DFT results

* P2 Se6 Zn2 (C2/m, no. 12): vdW-DF3-opt2 cell volume V 457.8 Å³, number of formula units Z 2